Formula & Symmetry & Functional & Field gradient Vzz (Ta) [×10²¹ V/m²] & Field gradient's asymmetry (Ta) & Quadrupole coupling size (Ta) [MHz] & Highest NQR line (Ta) [MHz] \\
\hline
Zr$_{4}$Ta$_{2}$In$_{3}$N$_{3}$ & C2/c & DFT (r2SCAN) & 6.87 & 0.53 & 527 & 110 \\